Computed values

1. AgBr6Sr2Tl [R3, No. 146]: r2SCAN+rVV10 splitting of the top two valence bands 0.24 eV
2. As2Rh5Y2 [P4/mmm, No. 123]: DFT-r2SCAN mean atomic volume 17.1 Å3/atom
3. CuOSY [Pmmn, No. 59]: DFT-r2SCAN stiffness matrix element C11 188 GPa, stiffness matrix element C12 65.6 GPa, stiffness matrix element C13 72.7 GPa, stiffness matrix element C22 177 GPa, stiffness matrix element C23 75.2 GPa, stiffness matrix element C33 147 GPa
4. ErCu4Cd [F-43m]: DFT-r2SCAN Er 5d electron count per atom (filled states) 2.7, centroid of the occupied Er 5d PDOS (E_F = 0) -2.75 eV, Cu 3d electron count per atom (filled states) 9.8, centroid of the occupied Cu 3d PDOS (E_F = 0) -3.13 eV, Cd 4d electron count per atom (filled states) 9.9, centroid of the occupied Cd 4d PDOS (E_F = 0) -9.19 eV
5. AlI4Na [Pnma, No. 62]: r2SCAN+rVV10 rms displacement u_rms of Na along [100] at T = 298 K 0.199 Å, b-axis RMS displacement of Na at 298 K 0.297 Å, u_rms of Na along c at 298 K 0.215 Å, rms displacement u_rms of Al along [100] at T = 298 K 0.162 Å, b-axis RMS displacement of Al at 298 K 0.172 Å, u_rms of Al along c at 298 K 0.169 Å
6. Au5Sn [Cmmm, No. 65]: DFT-r2SCAN real permittivity ε′ at 633 nm -18, imaginary part of the relative permittivity at 633 nm 15
7. LiBiPd2O4 [P4/nmm]: DFT-r2SCAN r2SCAN phonon thermal conductivity in the a direction at room temperature from Boltzmann transport theory 16.01 W m⁻¹ K⁻¹, phonon thermal conductivity along b at room temperature from r²SCAN Boltzmann transport calculations 16.01 W m⁻¹ K⁻¹, c-axis κ_lat at room temperature from first-principles Boltzmann transport (r²SCAN) 7.16 W m⁻¹ K⁻¹, phonon MFP at 50% of cumulative κ_L at room temperature from the Boltzmann transport equation with r2SCAN 104.9 nm, direction-averaged phonon thermal conductivity of the isotopically pure crystal at room temperature from the Boltzmann transport equation with r2SCAN 13.59 W m⁻¹ K⁻¹, τ_4ph⁻¹/τ_tot⁻¹ for heat-carrying modes (r2SCAN-BTE, T = 300 K) 5.1 %
8. Na3GeTeSe2 [P21/c]: DFT-HSE06 computed minimum direct energy gap 2.65 eV, computed E_g^SOC 2.48 eV